First-principles data

According to DFT (r2SCAN), KLiCdO2 (space group C2/m) has a conventional cell volume (Z = 4) of 292.4 Å³.

According to r²SCAN+rVV10, YNiSi (space group P4/nmm) has a cell volume V of 105.1 Å³, a number of atoms in the cell of 6 and a volume per atom of 17.52 Å³.